First-principles data

We ran strained cells' levels (r2SCAN, without spin-orbit coupling) on Cs2Ni3S4 [Fmmm] (temperature: 600, bands: hse06, carriers: electrons, doping: 21) and found that its electrons' deformation potential is 0.3 eV.
When CaAl2Si2-type BaMg2As2 (temperature: 300, bands: hse06, carriers: electrons, doping: 19) is calculated with strained cells' levels (r2SCAN, without spin-orbit coupling), the electrons' deformation potential is 2.7 eV.
We ran strained cells' levels (r2SCAN, without spin-orbit coupling) on Bi3Se2S2Cl [C2/m] and found that its electrons' deformation potential is 3.0 eV.
We ran strained cells' levels (r2SCAN, without spin-orbit coupling) on gamma-magnesium orthogermanate (temperature: 300, bands: hse06, carriers: electrons, doping: 19) and found that its electrons' deformation potential is 6.0 eV.